Calculated properties

Task: estimate the r2SCAN meta-GGA result for N2 S1 Te2 Y4 in C2/m, monoclinic (at 600 kelvin).
Answer: lattice thermal conductivity within one 100 nm grain (a) 1.7 W/(m K), lattice thermal conductivity within one 100 nm grain (b) 2.3 W/(m K) and lattice thermal conductivity within one 100 nm grain (c) 1.5 W/(m K)

Task: estimate the r²SCAN+U result for Fe3 O12 P3 Sr1 in Imma, orthorhombic (at 600 kelvin).
Answer: lattice thermal conductivity within one 100 nm grain (a) 1.6 W/(m K), lattice thermal conductivity within one 100 nm grain (b) 1.4 W/(m K) and lattice thermal conductivity within one 100 nm grain (c) 2.1 W/(m K)

Task: estimate the r2SCAN meta-GGA result for Mg3 O8 Ta2 in Cmce, orthorhombic (at 300 kelvin).
Answer: lattice thermal conductivity within one 100 nm grain (a) 5.3 W/(m K), lattice thermal conductivity within one 100 nm grain (b) 3.9 W/(m K) and lattice thermal conductivity within one 100 nm grain (c) 5.0 W/(m K)

Q: What does r2SCAN meta-GGA give for Ti2Ru3As2 in R3m (at 600 K)?
A: The lattice thermal conductivity within one 100 nm grain (a) is 4.8 W/(m K), the lattice thermal conductivity within one 100 nm grain (b) is 4.8 W/(m K) and the lattice thermal conductivity within one 100 nm grain (c) is 3.4 W/(m K).

Task: estimate the r2SCAN meta-GGA result for matlockite-type SrBrF in P4/nmm, tetragonal (at 600 kelvin).
Answer: lattice thermal conductivity within one 100 nm grain (a) 1.5 W/(m K), lattice thermal conductivity within one 100 nm grain (b) 1.5 W/(m K) and lattice thermal conductivity within one 100 nm grain (c) 0.83 W/(m K)

Q: What does r2SCAN meta-GGA give for Gd1 Ge1 Na1 O4 in Pnma, orthorhombic (at 300 kelvin)?
A: The lattice thermal conductivity within one 100 nm grain (a) is 2.2 W/(m K), the lattice thermal conductivity within one 100 nm grain (b) is 3.4 W/(m K) and the lattice thermal conductivity within one 100 nm grain (c) is 2.5 W/(m K).

Task: estimate the r²SCAN+rVV10 result for Ba1 Ca5 Te6 in C2/m, monoclinic (at 600 kelvin).
Answer: lattice thermal conductivity within one 100 nm grain (a) 1.6 W/(m K), lattice thermal conductivity within one 100 nm grain (b) 1.3 W/(m K) and lattice thermal conductivity within one 100 nm grain (c) 1.6 W/(m K)

Q: What does r2SCAN meta-GGA give for CaMgSnO4 in Imma (at 300 K)?
A: The lattice thermal conductivity within one 100 nm grain (a) is 4.3 W/(m K), the lattice thermal conductivity within one 100 nm grain (b) is 7.3 W/(m K) and the lattice thermal conductivity within one 100 nm grain (c) is 4.5 W/(m K).